Simulation summary

At the MACE-MPA-0 (machine-learned potential) level, cubic Mg₂ScCu in #216 shows a lowest zone-center optical phonon frequency (negative if imaginary) of 99.09 cm^-1.
At the HSE06 + spin-orbit coupling level, electrons in Sb4O5Cl2 in P21/c shows a thermopower S with 1e+18 carriers/cm³ at 600 K of -627 uV/K, a thermopower S with 1e+19 carriers/cm³ at 600 K of -430 uV/K, a thermopower S with 1e+20 carriers/cm³ at 600 K of -242 uV/K and a thermopower S with 1e+21 carriers/cm³ at 600 K of -99 uV/K.
At the HSE06 level, the (111) surface of TmNiBi in F-43m (ending in Tm over Ni, from the bulk band edges) (remark: 4f levels left out) shows a CBM depth below vacuum of 3.0 eV.
According to r²SCAN, tetragonal Fe₂CrGe in #139 has a shortest Cr–Ge bond length of 2.57 Å and a NN Fe–Fe separation of 2.57 Å.
According to evGW@r2SCAN, chalcopyrite MgGeAs₂ has a calculated E_gap of 1.9 eV.
According to r²SCAN, soddyite (U₂SiO₈·2H₂O) has a U RMS displacement per axis at 298 K of 0.086 Å, a H RMS displacement per axis at 298 K of 0.229 Å, a Si RMS displacement per axis at 298 K of 0.077 Å and an O RMS displacement per axis at 298 K of 0.123 Å.
According to r2SCAN+rVV10, Pm-3m ZrRh3(100) on C2/c NdB3O6(10-1) (remark: this method failed a lab check: work of separation) has a work of separation (WoS) of 1.07 J/m².
According to r2SCAN+U, orthorhombic GdMn₂O₅ (remark: without LO-TO splitting) has a highest Γ-point phonon frequency of 690 cm^-1.